NH4LiSeO4 in Pna21 / r2SCAN / CB to CB+1 separation ΔE at the CBM k-point: 1.08 eV / closest approach in energy of the top valence band to the next lower band around the VBM: 0.00 eV / smallest principal effective mass of holes: 5.93 m₀ / effective hole mass mh* along the direction of largest mass: 23.78 m₀ / absolute VBM offset between spin channels: 0.00 eV / vertical energy spacing from the valence band edge to the next band below: 0.11 eV
tetragonal Al₂SbP in No. 122 / r2SCAN+rVV10 / CB to CB+1 separation ΔE at the CBM k-point: 0.57 eV / closest approach in energy of the top valence band to the next lower band around the VBM: 0.03 eV / smallest principal effective mass of holes: 0.50 m₀ / effective hole mass mh* along the direction of largest mass: 0.65 m₀ / absolute VBM offset between spin channels: 0.00 eV / vertical energy spacing from the valence band edge to the next band below: 0.12 eV